compound	space group	theory	result
rhombohedral Li3SrCrN3	R-3	r2SCAN	mean Bader charge (Li) 0.86 e; mean Bader charge (Sr) 1.46 e; mean Bader charge (Cr) 1.26 e; mean Bader charge (N) -1.77 e
Pd7AgTe2	I4/mmm	r2SCAN	mean Bader charge (Pd) -0.11 e; mean Bader charge (Ag) 0.14 e; mean Bader charge (Te) 0.33 e